Calculated properties

## CrMoO3 [R-3]
r²SCAN+U results
net moment per formula unit: 0.00 μB

## NaCdAs [P4/nmm]
r²SCAN+rVV10 results
magnetic moment per formula unit: 0.00 μB

## Ba2MnV2O8(OH) [P21/m]
r²SCAN+U results
remark: the magnetic order is undecided
magnetic moment per formula unit: 4.00 μB

## Co9FeNi2 [No. 156]
HSE03 results
remark: another spin order may be lower
net magnetic moment per formula unit: 22.56 μB

## Al2O8ScSr3 [No. 15]
r2SCAN meta-GGA results
total magnetic moment: 1.00 μB per formula unit

## CaRu3Ta2 [No. 164]
r2SCAN meta-GGA results
magnetic moment: 0.00 μB per formula unit

## SnO [P63cm]
optB86b-vdW results
total magnetic moment: 0.00 μB/formula unit

## As3K2 [No. 69]
r²SCAN+rVV10 results
net magnetic moment per formula unit: 0.00 μB

## H3NTh2 [No. 164]
r2SCAN meta-GGA results
total magnetic moment: 0.00 μB/formula unit

## Cr2S5Y2 [No. 2]
r²SCAN+rVV10 results
magnetic moment: 0.00 μB/formula unit

## Ge3RhSr [No. 107]
r2SCAN meta-GGA results
net moment per formula unit: 0.00 μB

## C4H10N2S [No. 14]
r²SCAN+rVV10 results
total spin moment per formula unit: 0.00 μB

## Co2Cs2O5 [No. 15]
r²SCAN+U results
total spin moment: 0.00 μB per formula unit

## SrMoO3 [Imma]
r2SCAN meta-GGA results
magnetic moment per formula unit: 0.00 μB

## TeZnZr [No. 129]
r²SCAN+rVV10 results
magnetic moment: 0.38 μB/formula unit

## NNbS [No. 59]
r2SCAN meta-GGA results
total spin moment: 0.00 μB/formula unit

## AuErSn [No. 216]
DFT (PBE) results
remark: other calculations of this phase find no net moment
magnetic moment per formula unit: 2.68 μB

## Ir2P2Tm [No. 129]
r2SCAN meta-GGA results
remark: 4f moments left out
net moment: 0.00 μB per formula unit

## AlCoNiRu [No. 47]
HSE06 hybrid DFT results
remark: another spin order may be lower
magnetic moment per formula unit: 3.57 μB

## CuO4V [No. 2]
r²SCAN+U results
total spin moment per formula unit: 0.00 μB

## NiPb3Pt [No. 62]
DFT (PBEsol) results
total magnetic moment per formula unit: 0.00 μB

## BaIrO6Pd [No. 149]
LAK results
remark: other calculations of this phase find no net moment
total spin moment per formula unit: 3.00 μB

## CoNi8CuSn2 [P3m1]
DFT (PBEsol) results
remark: another spin order may be lower
total spin moment: 3.13 μB per formula unit

## Mn2Ni4InGa [R-3m]
DFT (PBEsol) results
remark: another spin order may be lower
net moment: 8.07 μB per formula unit

## δ′-SrSiO3 [P21/c]
r2SCAN meta-GGA results
magnetic moment per formula unit: 0.00 μB

## AlPd2Y [No. 225]
r2SCAN meta-GGA results
magnetic moment: 0.00 μB/formula unit

## Fe7AlB6 [Amm2]
r2SCAN meta-GGA results
total spin moment per formula unit: 13.98 μB

## Fe9Sn [No. 12]
r2SCAN meta-GGA results
total spin moment: 23.59 μB per formula unit

## CMo2SiSm [No. 63]
DFT (PBE) results
remark: 4f moments left out
net magnetic moment per formula unit: 0.00 μB

## CoIn [Pm-3m]
HISS results
remark: another spin order may be lower
net moment: 1.91 μB/formula unit

## Cu4Sn4Tm3 [No. 12]
r2SCAN meta-GGA results
remark: 4f moments left out
total spin moment: 0.00 μB per formula unit

## NaPaPt4 [No. 216]
r2SCAN meta-GGA results
net magnetic moment: 0.00 μB per formula unit